r2SCAN meta-GGA predicts that BaY<sub>4</sub>Al<sub>5</sub> [P4/mmm, tetragonal] has an elastic constant (C11) of 64.9 GPa, an elastic constant (C12) of 48.9 GPa, an elastic constant (C13) of 44.1 GPa, an elastic constant (C33) of 77.7 GPa, an elastic constant (C44) of 53.1 GPa and an elastic constant (C66) of 62.4 GPa. r2SCAN meta-GGA gives Ni<sub>2</sub>IrSn<sub>4</sub> [R-3m, rhombohedral] a states at Fermi level with spin-orbit coupling of 0.37 per eV per atom. r2SCAN and r2SCAN+U predicts that LaCoSeO6 [P312] (remark: signs depend on the cell's orientation) has a Pockels coefficient (r22) of -0.82 pm/V and a Pockels coefficient (r41) of -0.32 pm/V. r2SCAN+rVV10 predicts that Sc<sub>2</sub>SnTe [I4<sub>1</sub>/amd, tetragonal] has a nearest neighbours (Sc–Sn) of 2.89 Å and a nearest neighbours (Sc–Te) of 2.93 Å. r2SCAN meta-GGA gives SrCa<sub>2</sub>MgRh [P4/mmm, tetragonal] a nearest neighbours (Mg–Rh) of 2.66 Å, a nearest neighbours (Ca–Rh) of 2.75 Å and a nearest neighbours (Sr–Ca) of 3.82 Å. HSE06 hybrid DFT gives LuWO<sub>5</sub> [C2/c, monoclinic] a theoretical least direct gap of 3.15 eV, a density of 5.35 g/cm³ and an energy above competing phases of 232 meV/atom. r2SCAN+U+rVV10 predicts that KCuNpCl<sub>6</sub> [P-31c, trigonal] has an energy above hull of 36 meV/atom, a density of 3.57 g/cm³ and a formation energy with spin-orbit coupling of -1.828 eV/atom. r2SCAN meta-GGA predicts that Sr<sub>2</sub>LaIr [P3m1, trigonal] has an electrons per atom (filled shells, La 5d) of 2.2, a band centre from the Fermi level (filled shells, La 5d) of -2.19 eV, an electrons per atom (filled shells, La 4f) of 0.2, a band centre from the Fermi level (filled shells, La 4f) of -2.16 eV, an electrons per atom (filled shells, Ir 5d) of 8.3 and a band centre from the Fermi level (filled shells, Ir 5d) of -2.28 eV.